First-principles data

ATS-type SiO2 at 330 K and 3 bar, Cl2 alone; PBE-D4; adsorption heat 31.8 kJ mol⁻¹; diffusion barrier 2.63 RT; decimal logarithm of the adsorption Henry coefficient in mmol·g⁻¹·bar⁻¹ 1.51